Simulation summary

* 1T-ZrS2 (P-3m1), temperature: 600, bands: hse06, carriers: holes, doping: 19: strained cells' levels (r²SCAN, without spin-orbit coupling) valence-band deformation potential 2.4 eV
* Co3In3P4 (P21/m): r²SCAN+rVV10 (remark: the magnetic order is undecided) net magnetization 0.0 Bohr magnetons per atom
* eta2-AlCu (C2/m): r²SCAN (remark: without LO-TO splitting) top zone-centre optical mode 397 cm-1
* hexagonal Ag$_{2}$AsPSr$_{2}$ (P$\bar{6}$m2): PBEsol lowest zone-center optical phonon frequency (negative if imaginary) 61.41 cm-1
* TaN (P-62m): r²SCAN mean on-site force constant Φ$_{ii}$ of Ta 429 N/m, mean on-site force constant Φ$_{ii}$ of N 318 N/m
* scheelite LuNbO$_{4}$, valence-band holes: r²SCAN + SOC S (300 K, doping 1e+18 cm⁻³) 725 μV K⁻¹, S (300 K, doping 1e+19 cm⁻³) 527 μV K⁻¹, S (300 K, doping 1e+20 cm⁻³) 333 μV K⁻¹, S (300 K, doping 1e+21 cm⁻³) 163 μV K⁻¹
* Li2BaSrSb2 (P-4m2): AFQMC cohesive energy (E$_{coh}$) 2.998 eV atom⁻¹
* Y5AuGa4 (P4/mmm): r²SCAN ħω_p (intraband, unscreened) 3.32 eV, smallest eigenvalue of the unscreened plasma frequency tensor 2.17 eV, position of the lowest plasmon resonance 13.31 eV, −ε′/ε″ (633 nm) 0.14, fraction of incident sunlight absorbed by an opaque specimen 39 %, luminous transmittance T$_{lum}$ for a 10 nm thin film 19 %